Simulation summary

| Crystal | Symmetry | System | Theory | Remark | Energy relative to the P3m1 order [meV/atom] |
|---|---|---|---|---|---|
| Mg₄BC | P-3m1 | P-3m1 order with 0% unlike pairs | HSE06 | doubtful: it includes the strain energy of another functional's geometry | 214.3 |